Computed values

Calculations on Al$_{2}$Au$_{2}$Sc (No. 139) with DFT-r2SCAN yield an Im ε$_{inter}$ at ħω = 3 eV of 11 and an Im ε$_{inter}$ at ħω = 5 eV of 7.7.
With DFT-r2SCAN, we obtain for La2MgAu3Ge4 (P-4m2) an Im ε$_{inter}$ at ħω = 0.5 eV of 62, an Im ε$_{inter}$ at ħω = 0.75 eV of 33, an Im ε$_{inter}$ at ħω = 1 eV of 19, an Im ε$_{inter}$ at ħω = 1.25 eV of 22, an Im ε$_{inter}$ at ħω = 1.5 eV of 21 and an Im ε$_{inter}$ at ħω = 2 eV of 21.
Calculations on Au$_{5}$Sr$_{2}$Si$_{3}$ (No. 72) with DFT-r2SCAN yield an Im ε$_{inter}$ at ħω = 3 eV of 6.9 and an Im ε$_{inter}$ at ħω = 5 eV of 5.7.
Calculations on CuPd$_{4}$Ba$_{2}$Sb$_{3}$ (No. 115) with DFT-r2SCAN yield an Im ε$_{inter}$ at ħω = 3 eV of 8.0 and an Im ε$_{inter}$ at ħω = 5 eV of 6.3.
Calculations on Mn$_{2}$WTi (No. 123) with DFT-r2SCAN yield an Im ε$_{inter}$ at ħω = 0.5 eV of 6.0, an Im ε$_{inter}$ at ħω = 0.75 eV of 7.5, an Im ε$_{inter}$ at ħω = 1 eV of 15, an Im ε$_{inter}$ at ħω = 1.25 eV of 25, an Im ε$_{inter}$ at ħω = 1.5 eV of 37 and an Im ε$_{inter}$ at ħω = 2 eV of 46.
With DFT-r2SCAN, we obtain for FeP$_{3}$ (No. 204) an Im ε$_{inter}$ at ħω = 3 eV of 15 and an Im ε$_{inter}$ at ħω = 5 eV of 16.
With DFT-r2SCAN, we obtain for InAuHf$_{6}$ (No. 200) an Im ε$_{inter}$ at ħω = 3 eV of 11 and an Im ε$_{inter}$ at ħω = 5 eV of 7.0.
Calculations on Ir$_{2}$MnTi (No. 123) with DFT-r2SCAN yield an Im ε$_{inter}$ at ħω = 0.5 eV of 36, an Im ε$_{inter}$ at ħω = 0.75 eV of 28, an Im ε$_{inter}$ at ħω = 1 eV of 29, an Im ε$_{inter}$ at ħω = 1.25 eV of 30, an Im ε$_{inter}$ at ħω = 1.5 eV of 30 and an Im ε$_{inter}$ at ħω = 2 eV of 34.
Calculations on ZnPtNiZr (No. 216) with DFT-r2SCAN yield an Im ε$_{inter}$ at ħω = 3 eV of 12 and an Im ε$_{inter}$ at ħω = 5 eV of 11.
With DFT-r2SCAN, we obtain for InAg$_{2}$Ba$_{3}$ (No. 65) an Im ε$_{inter}$ at ħω = 0.5 eV of 50, an Im ε$_{inter}$ at ħω = 0.75 eV of 48, an Im ε$_{inter}$ at ħω = 1 eV of 25, an Im ε$_{inter}$ at ħω = 1.25 eV of 16, an Im ε$_{inter}$ at ħω = 1.5 eV of 9.1 and an Im ε$_{inter}$ at ħω = 2 eV of 7.5.
Calculations on Zn$_{2}$Rh$_{3}$Nb (No. 123) with DFT-r2SCAN yield an Im ε$_{inter}$ at ħω = 3 eV of 20 and an Im ε$_{inter}$ at ħω = 5 eV of 11.
With DFT-r2SCAN, we obtain for VWRh6 (P-6m2) an Im ε$_{inter}$ at ħω = 3 eV of 33 and an Im ε$_{inter}$ at ħω = 5 eV of 8.8.
Calculations on Mg2GaAl (P4/mmm) with DFT-r2SCAN yield an Im ε$_{inter}$ at ħω = 3 eV of 9.2 and an Im ε$_{inter}$ at ħω = 5 eV of 1.6.
With DFT-r2SCAN, we obtain for AlLuSi (No. 63) an Im ε$_{inter}$ at ħω = 3 eV of 21 and an Im ε$_{inter}$ at ħω = 5 eV of 11.
With DFT-r2SCAN, we obtain for Y$_{6}$As$_{3}$P$_{2}$Te (No. 12) an Im ε$_{inter}$ at ħω = 3 eV of 9.4 and an Im ε$_{inter}$ at ħω = 5 eV of 9.5.
Calculations on Mg2Zn4Ga5 (Immm) with DFT-r2SCAN yield an Im ε$_{inter}$ at ħω = 0.5 eV of 194, an Im ε$_{inter}$ at ħω = 0.75 eV of 133, an Im ε$_{inter}$ at ħω = 1 eV of 72, an Im ε$_{inter}$ at ħω = 1.25 eV of 58, an Im ε$_{inter}$ at ħω = 1.5 eV of 45 and an Im ε$_{inter}$ at ħω = 2 eV of 26.
With DFT-r2SCAN, we obtain for IrCaP (No. 26) an Im ε$_{inter}$ at ħω = 0.5 eV of 53, an Im ε$_{inter}$ at ħω = 0.75 eV of 23, an Im ε$_{inter}$ at ħω = 1 eV of 11, an Im ε$_{inter}$ at ħω = 1.25 eV of 8.8, an Im ε$_{inter}$ at ħω = 1.5 eV of 13 and an Im ε$_{inter}$ at ħω = 2 eV of 9.1.
With DFT-r2SCAN, we obtain for SnAu$_{2}$La (No. 194) an Im ε$_{inter}$ at ħω = 3 eV of 13 and an Im ε$_{inter}$ at ħω = 5 eV of 6.9.
Calculations on PtMoVTi (No. 216) with DFT-r2SCAN yield an Im ε$_{inter}$ at ħω = 3 eV of 27 and an Im ε$_{inter}$ at ħω = 5 eV of 9.5.
Calculations on LaSc2Ir2 (I4/mmm) with DFT-r2SCAN yield an Im ε$_{inter}$ at ħω = 0.5 eV of 41, an Im ε$_{inter}$ at ħω = 0.75 eV of 43, an Im ε$_{inter}$ at ħω = 1 eV of 35, an Im ε$_{inter}$ at ħω = 1.25 eV of 24, an Im ε$_{inter}$ at ħω = 1.5 eV of 20 and an Im ε$_{inter}$ at ħω = 2 eV of 15.
Calculations on IrTaY (No. 74) with DFT-r2SCAN yield an Im ε$_{inter}$ at ħω = 0.5 eV of 40, an Im ε$_{inter}$ at ħω = 0.75 eV of 37, an Im ε$_{inter}$ at ħω = 1 eV of 31, an Im ε$_{inter}$ at ħω = 1.25 eV of 29, an Im ε$_{inter}$ at ħω = 1.5 eV of 27 and an Im ε$_{inter}$ at ħω = 2 eV of 22.
Calculations on AuHf$_{4}$C$_{2}$N (No. 166) with DFT-r2SCAN yield an Im ε$_{inter}$ at ħω = 3 eV of 8.6 and an Im ε$_{inter}$ at ħω = 5 eV of 7.8.
Calculations on Al$_{4}$Sc$_{3}$ (No. 71) with DFT-r2SCAN yield an Im ε$_{inter}$ at ħω = 3 eV of 12 and an Im ε$_{inter}$ at ħω = 5 eV of 9.4.
Calculations on SnMg$_{15}$ (No. 187) with DFT-r2SCAN yield an Im ε$_{inter}$ at ħω = 3 eV of 3.3 and an Im ε$_{inter}$ at ħω = 5 eV of 0.64.
With DFT-r2SCAN, we obtain for AlMn$_{2}$Sc (No. 99) an Im ε$_{inter}$ at ħω = 3 eV of 11 and an Im ε$_{inter}$ at ħω = 5 eV of 8.6.
Calculations on NiY$_{2}$La (No. 123) with DFT-r2SCAN yield an Im ε$_{inter}$ at ħω = 0.5 eV of 45, an Im ε$_{inter}$ at ħω = 0.75 eV of 30, an Im ε$_{inter}$ at ħω = 1 eV of 30, an Im ε$_{inter}$ at ħω = 1.25 eV of 30, an Im ε$_{inter}$ at ħω = 1.5 eV of 28 and an Im ε$_{inter}$ at ħω = 2 eV of 16.
With DFT-r2SCAN, we obtain for SrPd2Sb2 (P4/nmm) an Im ε$_{inter}$ at ħω = 0.5 eV of 95, an Im ε$_{inter}$ at ħω = 0.75 eV of 43, an Im ε$_{inter}$ at ħω = 1 eV of 30, an Im ε$_{inter}$ at ħω = 1.25 eV of 20, an Im ε$_{inter}$ at ħω = 1.5 eV of 13 and an Im ε$_{inter}$ at ħω = 2 eV of 7.2.
With DFT-r2SCAN, we obtain for Hf2TiNi2 (Immm) an Im ε$_{inter}$ at ħω = 3 eV of 14 and an Im ε$_{inter}$ at ħω = 5 eV of 7.7.
With DFT-r2SCAN, we obtain for Au$_{2}$Mg$_{4}$Ge (No. 166) an Im ε$_{inter}$ at ħω = 0.5 eV of 51, an Im ε$_{inter}$ at ħω = 0.75 eV of 58, an Im ε$_{inter}$ at ħω = 1 eV of 52, an Im ε$_{inter}$ at ħω = 1.25 eV of 44, an Im ε$_{inter}$ at ħω = 1.5 eV of 31 and an Im ε$_{inter}$ at ħω = 2 eV of 26.
Calculations on Pt$_{2}$Ni$_{3}$Ta$_{2}$ (No. 12) with DFT-r2SCAN yield an Im ε$_{inter}$ at ħω = 3 eV of 25 and an Im ε$_{inter}$ at ħω = 5 eV of 12.
With DFT-r2SCAN, we obtain for Al$_{5}$Ru$_{6}$Sc (No. 71) an Im ε$_{inter}$ at ħω = 3 eV of 10 and an Im ε$_{inter}$ at ħω = 5 eV of 9.0.
With DFT-r2SCAN, we obtain for SnPtPd$_{3}$ (No. 62) an Im ε$_{inter}$ at ħω = 3 eV of 11 and an Im ε$_{inter}$ at ħω = 5 eV of 5.9.